First-principles data

formula	space group	method	predicted Ce³⁺ 5d level position below the host CBM [eV]
Rb3GdSc2O6	P63/mcm	r²SCAN+U, at the ground state's structure	0.36
tristrontium aluminate (Sr3Al2O6)	I4/mmm	r²SCAN+U, at the ground state's structure	0.54
γ-Y2Si2O7	P21/c	r²SCAN+U, at the ground state's structure	0.72